[r²SCAN+rVV10 shifted to the HSE06 gap] tetragonal ReTl₂OCl₅ (I4mm, No. 107): RI (long-wavelength limit) = 2.07, electronic dielectric constant = 4.30, n at 589 nm = 2.15, long-wavelength Δn = 0.080, Δn(589 nm) = 0.092, energy at which direct absorption first reaches 1 per micrometre = 2.49 eV